Simulation summary

Li<sub>2</sub>La<sub>2</sub>Si<sub>2</sub>Ge (space group Cmc2<sub>1</sub>) was studied in PET-MAD-S 1.6 (machine-learned potential), where its volume of the conventional unit cell (28 atoms) equals 598.6 Å³. Within r²SCAN+U, lithium iron titanium oxide (LiFeTiO<sub>4</sub>) (space group Pnma) is found to have a volume of the conventional unit cell (28 atoms) of 303.5 Å³. Within HSE06+D3, Be<sub>4</sub>Po<sub>3</sub>Se (space group Pmn2<sub>1</sub>) is found to have a volume of the conventional unit cell (16 atoms) of 345.3 Å³. ordered Ge<sub>0.6</sub>Sn<sub>0.4</sub>S<sub>0.6</sub>Se<sub>1.4</sub> (space group P3m1) was studied in r²SCAN+rVV10, where its volume of the conventional unit cell (15 atoms) equals 349.5 Å³.